Compound & Symmetry & Theory & Magnetic moment per formula unit [μB] \\
\hline
As2S3O12 & P21/c, monoclinic & HSE06+D3 & 0.00 \\
Lu6Os7Ge5 & P-62m & r2SCAN & 0.54 \\
GaV3O6 & P1 & r2SCAN+U+rVV10 & 0.00 \\
C15 ZrFe2 & Fd-3m & vdW-DF2 & 3.05 \\